[DFT-PBE] CaLa3Sn2 (space group P-3m1): cell volume V (Z = 1) = 192.8 Å³, volume per atom = 32.13 Å³
[DFT-PBEsol] AgCo2Sn (space group Pmm2): cell volume V = 114.0 Å³, number of atoms in the cell = 8
[DFT-PBEsol] RuCoPtAl (space group F-43m): cell volume V = 212.8 Å³, number of atoms in the cell = 16
[DFT-PBEsol] Ta3TiC2Ge2 (space group P3m1): cell volume V (8 atoms) = 109.6 Å³
[optB88-vdW] MoTaS2Te2 (space group P3m1, trigonal): cell volume V = 139.7 Å³, number of atoms in the cell = 6, volume per atom = 23.29 Å³
[DFT-r2SCAN] PtRh4 (space group Immm, orthorhombic): cell volume V (10 atoms) = 140.4 Å³
[DFT-PBEsol] Au2AgSb (space group P4/mmm): cell volume V (4 atoms) = 75.47 Å³
[DFT-r2SCAN] Co3ZnB2 (space group C2/m): cell volume V (24 atoms) = 218.4 Å³, volume per atom = 9.100 Å³
[DFT-r2SCAN] NGO (space group Pnma, orthorhombic): cell volume V (Z = 4) = 232.2 Å³
[DFT-PBEsol] CaPbTi2O6 (space group P4mm): cell volume V (10 atoms) = 120.8 Å³
[DFT-PBE] K2NiF4-type FeSr2O4: cell volume V = 186.1 Å³, number of formula units Z = 2
[DFT-r2SCAN] Co2PtCuO4 (space group P2/m, monoclinic): cell volume V (Z = 1) = 80.28 Å³